| formula | symmetry | theory | result |
|---|---|---|---|
| Al3NAs2 | P3m1 | DFT (r2SCAN) | volume of the unit cell (Z = 1) 110.0 Å³ |
| Ba2CaB2S6 | No. 12 | SevenNet-l3i5+D3(BJ) (machine-learned potential) | conventional cell volume 518.4 Å³; number of formula units Z 2 |